Calculated properties

Calculations on Ru2TaHfO8 [C2/m, monoclinic] with GGA-PBEsol (remark: doubtful) yield a unit cell volume of 270.0 Å³ and a number of formula units Z of 2.

With optB88-vdW, we obtain for Cs4RbCuSb2 [R-3m] a unit-cell volume (hexagonal axes, 24 atoms) of 1016 Å³.

Calculations on Ca2AuGe [Amm2] with GGA-PBEsol yield a cell volume of 191.6 Å³ and a number of formula units Z of 2.

With GGA-PBEsol, we obtain for ε-Bi2O3 a unit-cell volume (20 atoms) of 350.7 Å³.

With r2SCAN meta-GGA, we obtain for NiCo7 [I4/mmm, tetragonal] a cell volume V of 174.8 Å³ and a number of atoms in the cell of 16.

Calculations on Zn3Pd2Sc [P4mm, tetragonal] with r2SCAN meta-GGA yield a cell volume V of 92.18 Å³, a number of atoms in the cell of 6 and a volume per atom of 15.36 Å³.

Calculations on NiRbSbF6 [P3, trigonal] with PBEsol0 yield a unit-cell volume (9 atoms) of 152.9 Å³ and a volume per atom of 16.99 Å³.

Calculations on Pt2Co3LuSb [R-3m, rhombohedral] with GGA-PBE yield a unit cell volume (hexagonal axes, Z = 6) of 656.9 Å³ and a volume per atom of 15.64 Å³.

Calculations on Cu2FeCa3O6 [C2/m, monoclinic] with HSE06 hybrid DFT yield a unit-cell volume of 285.8 Å³ and a number of atoms in the cell of 24.

With r2SCAN meta-GGA, we obtain for BaAg2Si2 [I4/mmm] a conventional cell volume (Z = 2) of 217.7 Å³ and a volume per atom of 21.77 Å³.

With SevenNet-l3i5 (machine-learned potential), we obtain for cubic perovskite SrNbO3 [Pm-3m] a cell volume of 68.46 Å³ and a number of formula units Z of 1.

With revPBE, we obtain for Ti3Pb2BaO9 [P3m1, trigonal] a cell volume V (Z = 1) of 202.1 Å³ and a volume per atom of 13.47 Å³.

Calculations on Tl3AgH4 [Imm2] with GGA-PBEsol yield a volume of the unit cell (16 atoms) of 263.5 Å³ and a volume per atom of 16.47 Å³.

With r2SCAN meta-GGA, we obtain for Sn2CoCe [P21/m, monoclinic] a unit cell volume of 186.6 Å³ and a number of formula units Z of 2.

With SevenNet-0+D3(BJ) (machine-learned potential), we obtain for In4Te2SeS [P3m1, trigonal] a cell volume V of 252.8 Å³, a number of atoms in the cell of 8 and a volume per atom of 31.60 Å³.

Calculations on AlIn3P2As2 [C2, monoclinic] with r2SCAN meta-GGA yield a unit-cell volume of 408.9 Å³, a number of formula units Z of 2 and a volume per atom of 25.56 Å³.

With GGA-PBE, we obtain for LaB2 [P6/mmm] a volume of the conventional unit cell of 41.19 Å³ and a number of formula units Z of 1.

With PET-MAD-S 1.6+D3(BJ) (machine-learned potential), we obtain for Bi2OS2 [P4/nmm, tetragonal] a unit cell volume (Z = 2) of 216.4 Å³ and a volume per atom of 21.64 Å³.

Calculations on AuNiTe4 [P2/m, monoclinic] with GGA-PBEsol yield a unit cell volume of 142.7 Å³ and a number of formula units Z of 1.

Calculations on β-PbO2 [P42/mnm, tetragonal] with CHGNet 0.3.0 (machine-learned potential) yield a unit cell volume (6 atoms) of 88.69 Å³.

Calculations on CdSb [Pbca] with r2SCAN meta-GGA yield a cell volume (Z = 8) of 470.6 Å³.

Calculations on HgBaSi [P63/mmc, hexagonal] with MACE-MPA-0 (machine-learned potential) yield a unit cell volume (Z = 2) of 179.1 Å³.

Calculations on Sc2SeTe2 [R-3m, rhombohedral] with PBE+D3(BJ) yield a cell volume V (hexagonal axes) of 388.7 Å³ and a number of formula units Z of 3.

With HSE06 hybrid DFT, we obtain for BaTeP2O8 [C2/m, monoclinic] a unit cell volume of 363.0 Å³ and a number of atoms in the cell of 24.